DFT results

Sr5Bi3F in I4/mcm / HSE06 with spin–orbit coupling / undoped electrical conductivity over relaxation time at 300 K 0.30 ×10¹⁸ per Ω m s / undoped electrical conductivity over relaxation time at 600 K 0.89 ×10¹⁸ per Ω m s / undoped electrical conductivity over relaxation time at 900 K 1.8 ×10¹⁸ per Ω m s
Ba2ZrSe2S2 in I4/mmm / r2SCAN with spin–orbit coupling (remark: The undoped crystal's own electrons and holes change the coefficient by 10 μV/K or more up to 10¹⁸ per cm³ at 600 K and up to 10¹⁹ at 900 K, and the second set's often at heavier doping and lower temperature too. Those values, of which some even have their sign reversed, hang on the gap, and on giving electrons and holes the same relaxation time. r2SCAN usually makes a gap too narrow. HSE06 gives these bands a gap of 1.03 eV) / intrinsic a-axis conductivity per unit relaxation time (σa/τ) at T = 300 K 1.2e-05 ×10¹⁸ per Ω m s / intrinsic a-axis conductivity per unit relaxation time (σa/τ) at T = 600 K 0.022 ×10¹⁸ per Ω m s / intrinsic a-axis conductivity per unit relaxation time (σa/τ) at T = 900 K 0.36 ×10¹⁸ per Ω m s / c-axis electrical conductivity per relaxation time σ/τ of the undoped material at 300 K 5.5e-06 ×10¹⁸ per Ω m s / c-axis electrical conductivity per relaxation time σ/τ of the undoped material at 600 K 0.0067 ×10¹⁸ per Ω m s / c-axis electrical conductivity per relaxation time σ/τ of the undoped material at 900 K 0.077 ×10¹⁸ per Ω m s
HgCd2S3 in Cmc2_1 / r2SCAN with spin–orbit coupling (remark: The undoped crystal's own electrons and holes change the coefficient by 10 μV/K or more up to 10¹⁸ per cm³ at 900 K, and the second set's often at heavier doping and lower temperature too. Those values hang on the gap, and on giving electrons and holes the same relaxation time. r2SCAN usually makes a gap too narrow. HSE06 gives these bands a gap of 1.60 eV) / intrinsic a-axis conductivity per unit relaxation time (σa/τ) at T = 600 K 0.00024 ×10¹⁸ per Ω m s / intrinsic a-axis conductivity per unit relaxation time (σa/τ) at T = 900 K 0.012 ×10¹⁸ per Ω m s / intrinsic electrical conductivity in the b direction divided by the relaxation time at 600 K 0.00025 ×10¹⁸ per Ω m s / intrinsic electrical conductivity in the b direction divided by the relaxation time at 900 K 0.012 ×10¹⁸ per Ω m s / c-axis electrical conductivity per relaxation time σ/τ of the undoped material at 600 K 0.00026 ×10¹⁸ per Ω m s / c-axis electrical conductivity per relaxation time σ/τ of the undoped material at 900 K 0.013 ×10¹⁸ per Ω m s
Ag5BiF8 in I-4m2 / r2SCAN with spin–orbit coupling (remark: The holes are so heavy that they may hop rather than move in bands, which the calculation assumes) / intrinsic a-axis conductivity per unit relaxation time (σa/τ) at T = 900 K 0.00028 ×10¹⁸ per Ω m s / c-axis electrical conductivity per relaxation time σ/τ of the undoped material at 900 K 0.00016 ×10¹⁸ per Ω m s
Cu2MoSe4 in I-42m / r2SCAN with spin–orbit coupling (remark: The undoped crystal's own electrons and holes change the coefficient by 10 μV/K or more up to 10¹⁸ per cm³ at 900 K, and the second set's often at heavier doping and lower temperature too. Those values hang on the gap, and on giving electrons and holes the same relaxation time. r2SCAN usually makes a gap too narrow. HSE06 gives these bands a gap of 1.51 eV) / intrinsic a-axis conductivity per unit relaxation time (σa/τ) at T = 600 K 0.00076 ×10¹⁸ per Ω m s / intrinsic a-axis conductivity per unit relaxation time (σa/τ) at T = 900 K 0.037 ×10¹⁸ per Ω m s / c-axis electrical conductivity per relaxation time σ/τ of the undoped material at 600 K 0.00029 ×10¹⁸ per Ω m s / c-axis electrical conductivity per relaxation time σ/τ of the undoped material at 900 K 0.014 ×10¹⁸ per Ω m s
Cd2TeS in P-4m2 / r2SCAN with spin–orbit coupling (remark: The undoped crystal's own electrons and holes change the coefficient by 10 μV/K or more up to 10¹⁸ per cm³ at 900 K, and the second set's often at heavier doping and lower temperature too. Those values hang on the gap, and on giving electrons and holes the same relaxation time. r2SCAN usually makes a gap too narrow. HSE06 gives these bands a gap of 1.15 eV) / intrinsic a-axis conductivity per unit relaxation time (σa/τ) at T = 600 K 0.0015 ×10¹⁸ per Ω m s / intrinsic a-axis conductivity per unit relaxation time (σa/τ) at T = 900 K 0.037 ×10¹⁸ per Ω m s / c-axis electrical conductivity per relaxation time σ/τ of the undoped material at 600 K 0.0014 ×10¹⁸ per Ω m s / c-axis electrical conductivity per relaxation time σ/τ of the undoped material at 900 K 0.036 ×10¹⁸ per Ω m s
antimony triselenide in P2_1/m / r2SCAN with spin–orbit coupling (remark: The undoped crystal's own electrons and holes change the coefficient by 10 μV/K or more up to 10¹⁸ per cm³ at 600 K and up to 10¹⁹ at 900 K, and the second set's often at heavier doping and lower temperature too. Those values hang on the gap, and on giving electrons and holes the same relaxation time. r2SCAN usually makes a gap too narrow. HSE06 gives these bands a gap of 0.42 eV) / undoped electrical conductivity over relaxation time at 300 K 0.010 ×10¹⁸ per Ω m s / undoped electrical conductivity over relaxation time at 600 K 0.28 ×10¹⁸ per Ω m s / undoped electrical conductivity over relaxation time at 900 K 1.1 ×10¹⁸ per Ω m s
kesterite AgCuZnSnSe4 / HSE06 with spin–orbit coupling / intrinsic a-axis conductivity per unit relaxation time (σa/τ) at T = 600 K 0.0025 ×10¹⁸ per Ω m s / intrinsic a-axis conductivity per unit relaxation time (σa/τ) at T = 900 K 0.053 ×10¹⁸ per Ω m s / c-axis electrical conductivity per relaxation time σ/τ of the undoped material at 600 K 0.0024 ×10¹⁸ per Ω m s / c-axis electrical conductivity per relaxation time σ/τ of the undoped material at 900 K 0.050 ×10¹⁸ per Ω m s